First-principles data

compound	symmetry	system	theory	remark	result	experiment
antifluorite Mg2Si	-	-	PBEsol on HSE06 bands with spin–orbit coupling	doubtful	directionally averaged hole mobility at 300 K 156.4 cm2/V·s	hole mobility 70 cm²/(V s) (antifluorite, 298 K)
rhombohedral AlBNAs	R3m, #160	-3% [0001] uniaxial strain	PBEsol on HSE06 bands with spin–orbit coupling	doubtful	directionally averaged hole mobility at 300 K 264.3 cm2/V·s; μ_p (∥ stress, 300 K) 40.46 cm2/V·s; average μ_h normal to the stress axis at 300 K 376.3 cm2/V·s	-